{"compound": "β-PbO2", "space_group": "P42/mnm", "system": "+0.5% biaxial strain in the (110) plane", "method": "r²SCAN", "lattice strain perpendicular to the (110) planes [%]": -0.205}
{"compound": "Mg2RuCu", "space_group": "P4/mmm", "system": "+1% biaxial strain in the (110) plane", "method": "r²SCAN", "lattice strain perpendicular to the (110) planes [%]": -0.811}